First-principles data

CH5N7O3 [C2/c] / r2SCAN+rVV10 / hole effective mass mh* at 14° to the [10−1] axis 5.1 m_0 / [101] hole mass 12 m_0 / hole effective mass along the b axis 14 m_0
Rb3LaBr6 [P21/c] / r2SCAN+rVV10 / mh* (4° from c*) 5.4 m_0 / hole effective mass along the b axis 22 m_0 / mh* (4° from a) 24 m_0
Ce₂BeS₄ [P2₁/m, No. 11] / r²SCAN / mh at 5° to [001] 33 m_0
K2TiSi6O15 [Cc] / r²SCAN / hole mass parallel to the c-axis 4.0 m_0 / hole effective mass along the b axis 5.6 m_0
NdSm₃S₆ [P2₁/m, No. 11] / r2SCAN+rVV10 / hole effective mass mh* at 2° to the [10−1] axis 0.36 m_0 / hole effective mass along the b axis 1.4 m_0 / hole effective mass mh* at 4° to the [101] axis 2.0 m_0
Ge₂Br₃F [C2/m, No. 12] / r2SCAN+rVV10 / hole effective mass along the b axis 1.5 m_0 / hole effective mass mh* at 5° from the (100) normal 2.0 m_0 / mh at 5° to [001] 8.0 m_0
Rb₂SmAcSe₄ [P2/m, No. 10] / r2SCAN+rVV10 / mh* (4° from a) 0.64 m_0 / hole effective mass along the b axis 0.83 m_0 / mh* (4° from c*) 3.2 m_0
Bi₂ZnO₅ [Pbca, No. 61] / r²SCAN / hole mass along the a-axis 3.3 m_0 / hole mass parallel to the c-axis 7.2 m_0 / hole effective mass along the b axis 27 m_0